Calculated properties

We ran G₀W₀@r²SCAN (with r²SCAN's spin-orbit coupling added) on K2GeTe4 (P21/c) and found that its calculated E<sub>g</sub>,dir − E<sub>g</sub> (G0W0+SOC) is 0.09 eV.